Calculated properties

According to r²SCAN, Fe on Ta's site in amorphous Ta2O5 (mean over sites) (remark: the same calculation in HSE06 failed its lab check; a learned potential made the glass) has a (0/-) charge transition level above the VBM of 0.81 eV, a (-/2-) charge transition level above the VBM of 1.42 eV, a (2-/3-) charge transition level above the VBM of 3.27 eV, a (3-/4-) charge transition level above the VBM of 3.97 eV and a (0/2-) charge transition level above the VBM of 1.11 eV.

At the r²SCAN level, CaYAu6 (C2/m) shows a formation energy of -0.64 eV per atom.

At the r2SCAN+rVV10 level, Y4IrCl5 (C2/m) shows an Y 4d projected DOS at the Fermi level (states/eV per Y atom) of 0.65, an Ir 5d projected DOS at the Fermi level (states/eV per Ir atom) of 0.091 and a Cl 3p projected DOS at the Fermi level (states/eV per Cl atom) of 0.035.

At the r²SCAN level, NaB15 (I212121) shows an effective electron mass in the a direction of 0.29 m0, a conduction-band effective mass along c of 1.3 m0 and an electron effective mass along the b axis of 1.7 m0.